vdW-DF-C09 gives In2Bi2Te5 (No. 164) an electronic DOS in a window of about ±0.2 eV centered on the Fermi energy of 0.376 states/eV per atom.

PBEsol gives BaMnRuP2(1 0 0) surface (No. 119) (3.9 Å thick) an electronic DOS in a window of about ±0.2 eV centered on the Fermi energy of 0.748 states/eV per atom, a near-EF spin polarization of -18.77 % and a largest on-site spin moment of 2.968 μB.

LDA gives GaAlNAs (No. 17) (under biaxial strain of -1% in the (010) plane) (remark: doubtful: the average over energy may be far from the value at the Fermi level itself, and can even change the other way) an electronic DOS in a window of about ±0.2 eV centered on the Fermi energy of 0.172 states/eV per atom.

LDA gives TiTa2W3 (No. 35) an electronic DOS in a window of about ±0.2 eV centered on the Fermi energy of 0.951 states/eV per atom.

BEEF-vdW predicts that FeNi3S4 (No. 215) has an electronic DOS in a window of about ±0.2 eV centered on the Fermi energy of 0.641 states/eV per atom, a near-EF spin polarization of 35.56 % and a largest on-site spin moment of 1.365 μB.

r2SCAN predicts that YLuBi2 (No. 123) has an electronic DOS in a window of about ±0.2 eV centered on the Fermi energy of 0.101 states/eV per atom, a VRH shear modulus G of 37.58 GPa, a Young's modulus (Voigt–Reuss–Hill average) of 93.12 GPa, a C11 of 107.2 GPa, a C12 of 52.44 GPa and a C13 of 18.56 GPa.

WC predicts that Al3PAs2 (No. 164) (remark: doubtful) has an electronic DOS in a window of about ±0.2 eV centered on the Fermi energy of 0.369 states/eV per atom.

LDA predicts that Ta2AgPt5 (No. 123) has an electronic DOS in a window of about ±0.2 eV centered on the Fermi energy of 0.424 states/eV per atom.

HSE12s predicts that Pt4Zr4CN (C2/m) has an electronic DOS in a window of about ±0.2 eV centered on the Fermi energy of 0.556 states/eV per atom.

r2SCAN gives TaAl5 (No. 123) an electronic DOS in a window of about ±0.2 eV centered on the Fermi energy of 0.543 states/eV per atom, a Drude plasma energy ħω_p averaged over directions of 7.199 eV, a ħω_p,ab of 7.529 eV, a free-carrier plasma energy in the c direction of 6.487 eV, a direction-averaged ρλ of 8.216 10⁻¹⁶ Ω m² and a ρλ figure of merit for basal-plane transport of 7.808 10⁻¹⁶ Ω m².

HSE06 gives the (100) surface of La2Sc2Sb2P (I4/mmm) (7.2 Å film) an electronic DOS in a window of about ±0.2 eV centered on the Fermi energy of 0.852 states/eV per atom.

r2SCAN gives ZrWTi3C5 (R3m) an electronic DOS in a window of about ±0.2 eV centered on the Fermi energy of 0.225 states/eV per atom.

GAM predicts that RhCu5 (No. 155) has an electronic DOS in a window of about ±0.2 eV centered on the Fermi energy of 0.427 states/eV per atom.

LDA (VWN) predicts that PuIn3 (No. 221) (remark: not the ground state; doubtful) has an electronic DOS in a window of about ±0.2 eV centered on the Fermi energy of 2.392 states/eV per atom, a near-EF spin polarization of 77.46 % and a largest on-site spin moment of 4.924 μB.

HSE12s predicts that NiInSn (No. 139) has an electronic DOS in a window of about ±0.2 eV centered on the Fermi energy of 0.271 states/eV per atom.

optB86b-vdW gives W2Cu3Zn (No. 123) (in the W2Ir3Zn lattice) an electronic DOS in a window of about ±0.2 eV centered on the Fermi energy of 0.441 states/eV per atom.